First-principles data

CuRu₂(P₂O₇)₂ (P1̄); DFT-r2SCAN (remark: may be too low, without LO-TO splitting); maximum phonon frequency 1141 1/cm
GeSe₂ (germanium diselenide) (Fdd2); HSE06+D3; magnetization M 0.00 μB per atom